DFT results

CsRbMgF4 (I4mm)
functional: r²SCAN
bulk-to-shear modulus ratio: 2.14
longitudinal sound velocity: 3.82 km/s
shear wave velocity: 2.05 km/s
average sound velocity: 2.29 km/s
Debye temp.: 263 K
glass limit of κ_lat: 0.66 W m⁻¹ K⁻¹

cubic Cr3 P1 (Pm3̄n, #223)
functional: r²SCAN
remark: metallic, and in good metals electrons carry most of the heat
bulk-to-shear modulus ratio: 1.39
longitudinal sound velocity: 7.80 km/s
shear wave velocity: 4.73 km/s
average sound velocity: 5.22 km/s
Debye temp.: 703 K
glass limit of κ_lat: 2.0 W m⁻¹ K⁻¹